orthorhombic NaAgZnF4 in Imma, no. 74, V_Ag by r²SCAN with HSE06 band edges (remark: further charges may be stable) → number of unpaired electrons in the 0 charge state 1, number of unpaired electrons in the -1 charge state 0.00
columbite-type magnesium metavanadate in Pbcn, no. 60, Cl_O, site 8d at 0.1 0.4 0.05 by r²SCAN with HSE06 band edges (remark: further charges may be stable) → number of unpaired electrons in the +1 charge state 0.00, number of unpaired electrons in the 0 charge state 1
AlWO4 in C2/m, N on O's site, site 4i at 0.39 0 0.22 by r²SCAN with HSE06 band edges → number of unpaired electrons in the +1 charge state 0.00, number of unpaired electrons in the 0 charge state 1, number of unpaired electrons in the -1 charge state 0.00
monoclinic Ba3As2P4O16 in C2/c, no. 15, C_O, site 8f at 0.16 0.43 0.34 by r²SCAN with HSE06 band edges → number of unpaired electrons in the +2 charge state 0.00, number of unpaired electrons in the +1 charge state 1, number of unpaired electrons in the 0 charge state 0.00, number of unpaired electrons in the -1 charge state 1, number of unpaired electrons in the -2 charge state 0.00
monoclinic BiSb3O9 in P21/m, no. 11, H_i by r²SCAN with HSE06 band edges (remark: further charges may be stable) → number of unpaired electrons in the +1 charge state 0.00, number of unpaired electrons in the 0 charge state 1
3C-silicon carbide in F-43m, no. 216, W_C by r²SCAN with HSE06 band edges (remark: further charges may be stable) → number of unpaired electrons in the +2 charge state 0.00, number of unpaired electrons in the +1 charge state 1
Lu2Ti4O11 in C2/c, N on O's site, site 4e at 0 0.68 0.25 by r²SCAN with HSE06 band edges (remark: further charges may be stable) → number of unpaired electrons in the +3 charge state 2, number of unpaired electrons in the +2 charge state 1, number of unpaired electrons in the -1 charge state 0.00
ringwoodite (magnesium orthosilicate), Mg_i by r²SCAN with HSE06 band edges (remark: further charges may be stable) → number of unpaired electrons in the +2 charge state 0.00, number of unpaired electrons in the +1 charge state 1
tetragonal ordered Mg0.8Cd0.2S in I-4m2, no. 119, In_Cd by r²SCAN with HSE06 band edges (remark: further charges may be stable) → number of unpaired electrons in the +1 charge state 0.00, number of unpaired electrons in the 0 charge state 1
trigonal BaNbSbO6 in P-31c, no. 163, V_Nb by r²SCAN with HSE06 band edges → number of unpaired electrons in the +1 charge state 0.00, number of unpaired electrons in the 0 charge state 1, number of unpaired electrons in the -1 charge state 0.00, number of unpaired electrons in the -2 charge state 1, number of unpaired electrons in the -3 charge state 0.00, number of unpaired electrons in the -5 charge state 0.00
monoclinic Pt2SnS6 in C2/m, no. 12, V_Pt by r²SCAN+rVV10 with HSE06 band edges → number of unpaired electrons in the +2 charge state 0.00, number of unpaired electrons in the +1 charge state 1, number of unpaired electrons in the 0 charge state 0.00, number of unpaired electrons in the -1 charge state 1, number of unpaired electrons in the -2 charge state 0.00
zinc blende Ge0.5Si0.5, F_Ge by r²SCAN with HSE06 band edges → number of unpaired electrons in the +1 charge state 0.00, number of unpaired electrons in the 0 charge state 1, number of unpaired electrons in the -1 charge state 0.00